DFT results

At the r2SCAN+rVV10 level, GeSb2Te4 (0001) covered by TaC (100) shows a shortest distance across of 3.08 Å.

According to DFT-r2SCAN, AlAsO4 (aluminum orthoarsenate) [I-4, #82] has a quadrupole coupling size (As) of 2.13 MHz, a highest NQR line (As) of 1.06 MHz, a field gradient Vzz (O) of 13.3 ×10²¹ V/m², a field gradient's asymmetry (O) of 0.18, a quadrupole coupling size (O) of 8.22 MHz and a highest NQR line (O) of 2.45 MHz.

According to DFT-r2SCAN, PtMoNb6 [Pm-3, #200] has a computed band gap of 0.0 eV.

At the r2SCAN + SOC level, holes in Ca2BiVO6 [Cmc21] shows a Seebeck coefficient at 300 K (doping 1e+18 per cm³) of 707 μV/K, a Seebeck coefficient at 300 K (doping 1e+19 per cm³) of 509 μV/K, a Seebeck coefficient at 300 K (doping 1e+20 per cm³) of 310 μV/K and a Seebeck coefficient at 300 K (doping 1e+21 per cm³) of 109 μV/K.